Calculated properties

According to r2SCAN's bands fitted to HSE06's (with spin-orbit coupling), Bi1 Cu3 La3 Sb3 in #5 has a band gap used in the calculation (HSE06 with spin-orbit coupling) of 0.31 eV. According to DFT-r2SCAN, F8 Mg1 Y2 in #12 has an electron Fröhlich coupling constant of 4.10, a polaron binding energy for electrons of 239 meV, an electron polaron mass of 1.7 mₑ and a ⟨ħω_LO⟩ of 55 meV.